Ba2ZnWSe6 (Fm-3m, cubic); PET-MAD-S 1.6 (machine-learned potential); cell volume (Z = 4): 1039 Å³; volume per atom: 25.98 Å³